DFT results

Task: estimate the r2SCAN+U result for Rb<sub>2</sub>TlNpF<sub>8</sub> (I-4m2, No. 119).
Answer: field gradient Vzz (Tl) -3.02 ×10²¹ V/m², field gradient's asymmetry (Tl) 0.00, field gradient Vzz (F) 6.85 ×10²¹ V/m² and field gradient's asymmetry (F) 0.30

Q: What does r2SCAN+rVV10 give for Rb<sub>6</sub>Au<sub>2</sub>OCl<sub>2</sub> (C2/m, No. 12)?
A: The field gradient Vzz (O) is 0.54 ×10²¹ V/m², the field gradient's asymmetry (O) is 0.54, the quadrupole coupling size (O) is 0.332 MHz, the highest NQR line (O) is 0.095 MHz, the field gradient Vzz (Cl) is 0.52 ×10²¹ V/m² and the field gradient's asymmetry (Cl) is 0.19.

Task: estimate the r²SCAN result for LaCuAu<sub>2</sub> (C2/c, No. 15).
Answer: field gradient Vzz (La) 9.08 ×10²¹ V/m², field gradient's asymmetry (La) 0.62, quadrupole coupling size (La) 45.2 MHz, highest NQR line (La) 9.30 MHz, field gradient Vzz (Cu) 7.38 ×10²¹ V/m² and field gradient's asymmetry (Cu) 0.23

Q: What does r²SCAN give for Sr<sub>8</sub>CuZn<sub>2</sub> (P-1, No. 2)?
A: The field gradient Vzz (Cu) is 1.81 ×10²¹ V/m², the field gradient's asymmetry (Cu) is 0.34, the quadrupole coupling size (Cu) is 9.65 MHz and the highest NQR line (Cu) is 4.91 MHz.

Q: What does r²SCAN give for La<sub>3</sub>ZnGa<sub>3</sub>Ge<sub>2</sub> (P-62m, No. 189)?
A: The field gradient Vzz (Ge) is -13.9 ×10²¹ V/m², the field gradient's asymmetry (Ge) is 0.00, the quadrupole coupling size (Ge) is 66.0 MHz and the highest NQR line (Ge) is 11.0 MHz.

Q: What does r2SCAN+U give for CaInNpCl<sub>6</sub> (P-31c, No. 163)?
A: The field gradient Vzz (Ca) is 0.53 ×10²¹ V/m², the field gradient's asymmetry (Ca) is 0.00, the quadrupole coupling size (Ca) is 0.523 MHz, the highest NQR line (Ca) is 0.112 MHz, the field gradient Vzz (In) is 0.159 ×10²¹ V/m² and the field gradient's asymmetry (In) is 0.00.

Task: estimate the r²SCAN result for HfAgB (Cmcm).
Answer: field gradient Vzz (Hf) -7.55 ×10²¹ V/m², field gradient's asymmetry (Hf) 0.68, quadrupole coupling size (Hf) 615 MHz, highest NQR line (Hf) 125 MHz, field gradient Vzz (Ag) 1.27 ×10²¹ V/m² and field gradient's asymmetry (Ag) 0.12

Task: estimate the r²SCAN result for Pd<sub>6</sub>ZnSb (P4/mmm, No. 123).
Answer: field gradient Vzz (Zn) -0.62 ×10²¹ V/m², field gradient's asymmetry (Zn) 0.00, quadrupole coupling size (Zn) 1.84 MHz, highest NQR line (Zn) 0.553 MHz, field gradient Vzz (Sb) 0.82 ×10²¹ V/m² and field gradient's asymmetry (Sb) 0.00

Q: What does r2SCAN+rVV10 give for Rb<sub>2</sub>Sc<sub>2</sub>As<sub>2</sub>O (I4/mmm, No. 139)?
A: The field gradient Vzz (Rb) is 0.56 ×10²¹ V/m², the field gradient's asymmetry (Rb) is 0.00, the quadrupole coupling size (Rb) is 1.82 MHz, the highest NQR line (Rb) is 0.908 MHz, the field gradient Vzz (Sc) is 2.54 ×10²¹ V/m² and the field gradient's asymmetry (Sc) is 0.88.

Task: estimate the r2SCAN+rVV10 result for Ag2PuBr6 (P21/c).
Answer: field gradient Vzz (Ag) 5.83 ×10²¹ V/m² and field gradient's asymmetry (Ag) 0.22

Task: estimate the r²SCAN result for NdBi<sub>2</sub>O<sub>4</sub>Cl (P4/mmm, No. 123).
Answer: field gradient Vzz (Bi) -22.1 ×10²¹ V/m², field gradient's asymmetry (Bi) 0.00, quadrupole coupling size (Bi) 225 MHz, highest NQR line (Bi) 37.5 MHz, field gradient Vzz (O) 7.47 ×10²¹ V/m² and field gradient's asymmetry (O) 0.92

Task: estimate the r²SCAN result for Ni<sub>5</sub>Si<sub>2</sub> (Cccm, No. 66).
Answer: field gradient Vzz (Si) -2.07 ×10²¹ V/m² and field gradient's asymmetry (Si) 0.06

Task: estimate the r2SCAN+rVV10 result for Rb<sub>2</sub>BaCaBr<sub>6</sub> (P2<sub>1</sub>/c, No. 14).
Answer: field gradient Vzz (Rb) -1.97 ×10²¹ V/m², field gradient's asymmetry (Rb) 0.52, quadrupole coupling size (Rb) 6.34 MHz, highest NQR line (Rb) 3.31 MHz, field gradient Vzz (Ba) 1.39 ×10²¹ V/m² and field gradient's asymmetry (Ba) 0.61

Q: What does r²SCAN give for Nd<sub>2</sub>MgPtO<sub>6</sub> (P2<sub>1</sub>/c, No. 14)?
A: The field gradient Vzz (Mg) is -0.30 ×10²¹ V/m², the field gradient's asymmetry (Mg) is 0.65, the quadrupole coupling size (Mg) is 1.44 MHz and the highest NQR line (Mg) is 0.404 MHz.

Q: What does r2SCAN+rVV10 give for CsUSeS (R3m)?
A: The field gradient Vzz (Cs) is -15.9 ×10²¹ V/m², the field gradient's asymmetry (Cs) is 0.00, the quadrupole coupling size (Cs) is 1.32 MHz, the highest NQR line (Cs) is 0.283 MHz, the field gradient Vzz (Se) is 0.82 ×10²¹ V/m² and the field gradient's asymmetry (Se) is 0.00.

Q: What does r²SCAN give for TmIrSn (P-62m)?
A: The field gradient Vzz (Sn) is 5.31 ×10²¹ V/m² and the field gradient's asymmetry (Sn) is 0.83.

Q: What does r²SCAN give for Ba<sub>2</sub>Zn<sub>2</sub>Si<sub>3</sub> (Cmcm, No. 63)?
A: The field gradient Vzz (Zn) is 3.93 ×10²¹ V/m², the field gradient's asymmetry (Zn) is 0.38, the quadrupole coupling size (Zn) is 11.6 MHz and the highest NQR line (Zn) is 3.39 MHz.

Task: estimate the r2SCAN+U result for Fr<sub>2</sub>TlCrF<sub>6</sub> (Fm-3m, No. 225).
Answer: field gradient Vzz (Fr) 0.00 ×10²¹ V/m², field gradient Vzz (Tl) 0.00 ×10²¹ V/m², field gradient Vzz (Cr) 0.00 ×10²¹ V/m², field gradient Vzz (F) 8.22 ×10²¹ V/m² and field gradient's asymmetry (F) 0.00

Q: What does r²SCAN give for Hf<sub>4</sub>ZnC<sub>2</sub>N (R-3m, No. 166)?
A: The field gradient Vzz (N) is -0.79 ×10²¹ V/m², the field gradient's asymmetry (N) is 0.00, the quadrupole coupling size (N) is 0.388 MHz and the highest NQR line (N) is 0.291 MHz.

Q: What does r2SCAN+rVV10 give for Ag<sub>2</sub>VF<sub>8</sub> (C2/m, No. 12)?
A: The field gradient Vzz (Ag) is 6.97 ×10²¹ V/m², the field gradient's asymmetry (Ag) is 0.84, the field gradient Vzz (V) is -1.01 ×10²¹ V/m², the field gradient's asymmetry (V) is 0.22, the quadrupole coupling size (V) is 1.28 MHz and the highest NQR line (V) is 0.272 MHz.

Task: estimate the r²SCAN result for Pd<sub>4</sub>AlGe (Pmc2<sub>1</sub>, No. 26).
Answer: field gradient Vzz (Al) 1.34 ×10²¹ V/m², field gradient's asymmetry (Al) 0.56, quadrupole coupling size (Al) 4.75 MHz, highest NQR line (Al) 1.35 MHz, field gradient Vzz (Ge) 5.92 ×10²¹ V/m² and field gradient's asymmetry (Ge) 0.09

Task: estimate the r2SCAN+rVV10 result for beta-cuprous tetrachloroaluminate.
Answer: field gradient Vzz (Cu) 1.36 ×10²¹ V/m², field gradient's asymmetry (Cu) 0.87, quadrupole coupling size (Cu) 7.25 MHz, highest NQR line (Cu) 4.06 MHz, field gradient Vzz (Al) 0.15 ×10²¹ V/m² and field gradient's asymmetry (Al) 0.98

Q: What does r2SCAN+rVV10 give for C15H14N2O4 (C2/c)?
A: The field gradient Vzz (N) is -10.1 ×10²¹ V/m², the field gradient's asymmetry (N) is 0.40, the quadrupole coupling size (N) is 5.00 MHz and the highest NQR line (N) is 4.25 MHz.

Task: estimate the r2SCAN+rVV10 result for AuPI<sub>3</sub> (P-1, No. 2).
Answer: field gradient Vzz (P) 3.64 ×10²¹ V/m² and field gradient's asymmetry (P) 0.66